At the hybrid DFT (HSE06) level, CuHg2GaS4 (I-4, #82) shows a unit cell volume (Z = 2) of 354.9 Å³ and a volume per atom of 22.18 Å³.
At the DFT (PBEsol) level, LaAgAu3In (R3m, #160) shows a unit cell volume (hexagonal axes) of 369.3 Å³ and a number of atoms in the cell of 18.
At the r2SCAN+rVV10 level, NaCd2InS4 (R32, #155) shows a unit cell volume (hexagonal axes) of 2854 Å³ and a number of formula units Z of 9.
According to hybrid DFT (HSE06), Zr2Ni2AlSb (I-42d) has a unit cell volume of 432.6 Å³ and a number of formula units Z of 4.
At the DFT (r2SCAN) level, Nb4AuCd (Cmmm, #65) shows a unit cell volume of 217.6 Å³ and a number of formula units Z of 2.
According to DFT (r2SCAN), Ba2AlVO6 (Fm-3m, #225) has a unit cell volume of 476.0 Å³ and a number of formula units Z of 4.
According to DFT (r2SCAN), Na9Ga4 (Cmcm) has a unit cell volume of 1344 Å³ and a number of formula units Z of 4.
At the DFT (r2SCAN) level, Cu3AsSe4 (Amm2, #38) shows a unit cell volume of 346.8 Å³ and a number of formula units Z of 2.